Computed values

NaO16Ru8Sr (space group P4/m)
functional: r²SCAN
unit cell volume (26 atoms): 277.7 Å³

Ti4CN3 (space group Pm-3m)
functional: GGA-PBEsol
unit cell volume: 75.49 Å³
number of formula units Z: 1

S8TaV4 (space group C2/m)
functional: GGA-PBEsol
remark: doubtful: it relaxed to a cell whose proportions differ from the given one's by over 8%
unit cell volume (26 atoms): 419.8 Å³

Ca4F5N (space group Immm)
functional: r²SCAN
unit cell volume (20 atoms): 298.2 Å³